First-principles data

[r2SCAN+rVV10] La2CBr2 (P-3m1): unit-cell volume (Z = 1) = 141.1 Å³
[r²SCAN] CsTlTeSe4 (Cm): unit cell volume (14 atoms) = 474.2 Å³, volume per atom = 33.87 Å³